Task: estimate the HSE06 result for WRu3C4 in R3m.
Answer: conventional cell volume (hexagonal axes, 24 atoms) 274.0 Å³

Q: What does SevenNet-0 (machine-learned potential) give for K2BiOF5 in I4mm?
A: The conventional cell volume (Z = 2) is 355.0 Å³ and the volume per atom is 19.72 Å³.

Task: estimate the PBEsol result for SrRuIrGa2 in I-4m2.
Answer: conventional cell volume 186.9 Å³ and number of formula units Z 2

Q: What does SevenNet-0 (machine-learned potential) give for ZrNb3N4 in P-6m2?
A: The conventional cell volume is 89.68 Å³ and the number of formula units Z is 1.

Q: What does r2SCAN+rVV10 give for WAl15Bi8As8 in C2?
A: The conventional cell volume is 1724 Å³, the number of formula units Z is 2 and the volume per atom is 26.93 Å³.

Task: estimate the EAM (force field) result for Au2Al3 in P-3m1.
Answer: conventional cell volume (Z = 1) 96.26 Å³ and volume per atom 19.25 Å³

Task: estimate the PBE result for Sr3(AsO4)2 in R-3m.
Answer: conventional cell volume (hexagonal axes, Z = 3) 563.2 Å³

Q: What does PBE+D3(BJ) give for ScTaSe2Te2 in P3m1?
A: The conventional cell volume (6 atoms) is 149.6 Å³.